Within r2SCAN+rVV10, O8 Rb1 (C2/m, No. 12) is found to have an energy above hull (E<sub>hull</sub>) of 0.0 meV/atom, a cohesive energy of 3.01 eV atom⁻¹, a density of states at the Fermi level of 0.09 per eV per atom, an unrenormalized Sommerfeld coefficient γ<sub>0</sub> of 1.98 mJ/(mol K²) and a calculated density of 2.62 g/cm3.